Simulation summary

With HSE06, as a correction to r2SCAN+rVV10, we obtain for orthorhombic YSbSe3(001) in Pnma a surface ionisation energy by HSE06 at the most stable face of 5.72 eV and a surface electron affinity by HSE06 of 4.42 eV.